DFT results

B5SeS4 (space group C2/m, #12) by DD-r2SCANH with spin-orbit coupling → theoretical band gap 3.5 eV
Ho2MgO4 (space group Fd-3m, #227) by HSE (remark: 4f levels left out) → theoretical least direct gap 5.50 eV
Zr5CuGe3 (space group P63/mcm) by r²SCAN → volume 19 Å³/atom
CdGaAlS4 (space group I-4) by HSEsol → net moment 0.0 μB/atom
LaThAl2 (space group Pmmn, #59) by r²SCAN → theoretical band gap 0.0 eV
barium nitride hydride (Ba2NH) (space group R-3m, #166), biaxially strained by -0.5% in the (0001) plane by PET-OMat-S (machine-learned potential) → energy relative to the unstrained cell 0.305 meV/atom, mean in-plane stress, positive in tension -0.397 GPa
antiperovskite Sr3NSb (space group Pm-3m, #221) by GGA-PBEsol → lowest optical phonon at the zone centre (negative if imaginary) 76.52 cm⁻¹, mean lattice thermal conductivity at 300 K 2.507 W/(m K), mean lattice thermal conductivity at 300 K with a single isotope of each element 2.514 W/(m K)
calcium acetylide (CaC2) (space group I4/mmm, #139), biaxially strained by +1.6% in the (100) plane by GGA-PBEsol → lowest optical phonon at the zone centre (negative if imaginary) 229.8 cm⁻¹
Cs2NbVN4 (space group F-43m, #216) by GGA-PBE → net moment 0.0 μB/atom
lithium metavanadate (LiVO3) (space group R3c, #161), gap: own, wavelength: 589, thickness: 500 by r²SCAN → theoretical height of the onset of absorption above the band gap 0.29 eV, spread of the onset of absorption between polarisations 0.00 eV, absorption coefficient at 589 nm 0.00 per μm, limiting solar efficiency of a film 500 nm thick 4.0 %, refractive index at 589 nm 2.82, birefringence at 589 nm 0.500
WZ gallium(III) arsenide by r2SCAN+D3(BJ)-ATM → lowest optical phonon at the zone centre (negative if imaginary) 60.09 cm⁻¹
WTiC2 (space group P-4m2, #115), same cell size and shape as WSiC2 by GGA-PBEsol → resistivity times mean free path, ρλ (in the basal plane) 8.328 10⁻¹⁶ Ω m², resistivity times mean free path, ρλ (along c) 17.09 10⁻¹⁶ Ω m²
MnFe2N3 (space group Cmc21, #36) by r²SCAN → volume 11 Å³/atom
BaMg2Bi2 (space group P-3m1, #164) by DFT-LDA → mean electron mass 0.05 m_e
Cs2Ra2SnTe (space group P21/m, #11) by r²SCAN → volume 51 Å³/atom
Li4Be3Si2 (space group P-6m2, #187) by r²SCAN → density 1.65 g/cm³, energy above competing phases 261 meV/atom, cohesive energy 2.94 eV/atom, states at Fermi level 0.20 per eV per atom